r²SCAN gives CaZn3O4 in Cm a bulk modulus K of 123 GPa.
r²SCAN gives orthorhombic GaLuBa2Se5 in Cmc21 a bulk modulus K of 39 GPa.
PET-OMat-S+D3(BJ) (machine-learned potential) gives monoclinic ScHg2AgSe3S in Cm a bulk modulus K of 47 GPa.
r²SCAN+U gives cubic NiMg3O4 in Pm-3m a bulk modulus K of 175 GPa.
SevenNet-l3i5 (machine-learned potential) gives hexagonal In3Ir2Ti3 in P-62m a bulk modulus K of 113 GPa.
r²SCAN gives Y2TiSnO7 in Imma a bulk modulus K of 194 GPa.
r²SCAN+rVV10 gives trigonal HgGeTe in P3m1 a bulk modulus K of 24 GPa.
GGA-PBEsol gives LaZrBi in P4/nmm a bulk modulus K of 74 GPa.
r²SCAN+rVV10 gives trigonal HgSb2 in P-3m1 a bulk modulus K of 34 GPa.
r²SCAN gives trigonal Pb5Ge3O11 in P3 a bulk modulus K of 35 GPa. As measured, Pb5Ge3O11 (P3) has a bulk modulus of 39.51 GPa (trigonal, single crystal, 298 K, Hill average of single-crystal constants, adiabatic, ultrasonic pulse).
r²SCAN gives tetragonal SnPd12Mg3 in P4/mmm a bulk modulus K of 149 GPa.
r²SCAN+U gives monoclinic Cu3K5O4 in P21 a bulk modulus K of 26 GPa.